DFT results

Crystal	Space group	Method	Magnetic moment per atom [μB/atom]
CuMg30FeO32	P4/mmm	r²SCAN+U	0.08